orthorhombic Hf3Cu4Ga4 in Immm, orthorhombic by r²SCAN -> n(Hf 5d) per atom summed over filled states 3.1, band center ε_5d − E_F of occupied Hf states -2.22 eV, n(Cu 3d) per atom summed over filled states 9.7, band center ε_3d − E_F of occupied Cu states -3.43 eV, n(Ga 4s) per atom summed over filled states 1.1, band center ε_4s − E_F of occupied Ga states -7.04 eV